Calculated properties

When KCaBN₂ (I4̄m2, #119) is calculated with LDA, the cell volume V is 195.4 Å³, the number of formula units Z is 2 and the volume per atom is 19.54 Å³.
When K₄CuAgSbBi (Cm, #8) is calculated with r2SCAN, the cell volume V (16 atoms) is 545.7 Å³.
We ran PET-OMat-S (machine-learned potential) on intermetallic IrNi₇ (Fm3̄m, #225) and found that its cell volume V is 363.7 Å³, its number of formula units Z is 4 and its volume per atom is 11.37 Å³.
When Sc8AsP3S4 (R-3m) is calculated with HSE06, the cell volume V (hexagonal axes, 48 atoms) is 879.6 Å³ and the volume per atom is 18.32 Å³.
When CdPbSSe (P3m1, #156) is calculated with PBEsol+D3(BJ), the cell volume V (12 atoms) is 352.6 Å³.
When CaInO₂Cl (C2/m, #12) is calculated with HSE06, the cell volume V is 369.1 Å³ and the number of formula units Z is 4.
When intermetallic Li₂SnBi (Fm3̄m, #225) is calculated with r2SCAN+rVV10, the cell volume V is 346.4 Å³ and the number of formula units Z is 4.
When intermetallic SrSmThAl₆ (P6mm, #183) is calculated with r2SCAN, the cell volume V is 223.7 Å³ and the number of formula units Z is 1.